## SiSeS [Ima2], at 300 K
r²SCAN+rVV10 results
κ-weighted median phonon group velocity for transport along the most conductive direction: 4.3 km/s
median lifetime of phonons carrying heat along the best-conducting direction: 4.8 ps

## tritin tetroxide (Sn3O4) [No. 55], evaluated at temperature T = 300 K
r²SCAN results
median heat-carrier speed in the least thermally conductive direction: 1.3 km/s
median relaxation time of heat-carrying phonons along the lowest-κ direction: 23 ps

## Na2ZnPt2O6 [No. 12], evaluated at temperature T = 600 K
r²SCAN results
κ-weighted median phonon group velocity for transport along the most conductive direction: 2.7 km/s
median lifetime of phonons carrying heat along the best-conducting direction: 3.4 ps

## scandium selenite (Sc2(SeO3)3) [No. 176], evaluated at temperature T = 300 K
r²SCAN results
median heat-carrier speed in the least thermally conductive direction: 1.1 km/s

## Rb2Al2Sb2O7 [No. 164], evaluated at temperature T = 600 K
r²SCAN results
κ-weighted median phonon group velocity for transport along the most conductive direction: 2.0 km/s
median lifetime of phonons carrying heat along the best-conducting direction: 3.8 ps

## Gd3BiO3 [No. 12], evaluated at temperature T = 300 K
r²SCAN results
κ-weighted median phonon group velocity for transport along the most conductive direction: 1.6 km/s
median lifetime of phonons carrying heat along the best-conducting direction: 11 ps

## ZnPtIrO6 [P-31c], at 300 K
r²SCAN results
median heat-carrier speed in the least thermally conductive direction: 1.6 km/s
median relaxation time of heat-carrying phonons along the lowest-κ direction: 9.7 ps

## Sn3IrS8 [No. 12], evaluated at temperature T = 600 K
r²SCAN+rVV10 results
κ-weighted median phonon group velocity for transport along the most conductive direction: 2.3 km/s
median lifetime of phonons carrying heat along the best-conducting direction: 8.9 ps

## aluminium tantalate (AlTaO4) [No. 60], evaluated at temperature T = 300 K
r²SCAN results
median heat-carrier speed in the least thermally conductive direction: 2.4 km/s
median relaxation time of heat-carrying phonons along the lowest-κ direction: 15 ps

## CsSmMnSe3 [No. 63], evaluated at temperature T = 300 K
r²SCAN+rVV10 results
median heat-carrier speed in the least thermally conductive direction: 1.1 km/s
median relaxation time of heat-carrying phonons along the lowest-κ direction: 16 ps

## ZnIn2TeS3 [No. 10], evaluated at temperature T = 300 K
r²SCAN+rVV10 results
median heat-carrier speed in the least thermally conductive direction: 1.3 km/s
median relaxation time of heat-carrying phonons along the lowest-κ direction: 84 ps

## Na3VOS3 [No. 36], evaluated at temperature T = 300 K
r²SCAN results
median speed of heat-carrying phonons: 2.3 km/s